Simulation summary

Formula & Symmetry & Theory & Remark & Result \\
\hline
CrTiCN & P4/mmm & DFT-LDA & not the ground state & volume of the conventional unit cell (4 atoms) 35.15 Å³; volume per atom 8.789 Å³ \\
dipotassium pentafluoroaluminate & P4/mmm, tetragonal & RPBE & - & conventional cell volume 142.3 Å³; number of atoms in the cell 8 \\
rock-salt indium monoarsenide & - & HISS & - & volume of the unit cell (8 atoms) 179.8 Å³ \\
RuSn$_2$ & I4/mcm, tetragonal & DFT (PBEsol) & - & cell volume (Z = 4) 230.8 Å³ \\
anti-Ruddlesden–Popper Ca$_4$As$_2$O & - & DFT (PBE) & - & cell volume V 321.6 Å³; number of formula units Z 2; volume per atom 22.97 Å³ \\
Pd$_5$Zn$_2$Cu & I4/mmm, tetragonal & DFT (PBEsol) & - & cell volume 221.1 Å³; number of atoms in the cell 16 \\
Al$_3$SbTe$_2$ & C2/m, monoclinic & HISS & - & cell volume V 286.6 Å³; number of atoms in the cell 12; volume per atom 23.88 Å³ \\
Sc$_3$C$_2$ & P-3m1, trigonal & PET-MAD-S 1.6 (machine-learned potential) & doubtful: it relaxed to a cell whose proportions differ from the given one's by over 8% & unit cell volume 77.35 Å³; number of atoms in the cell 5 \\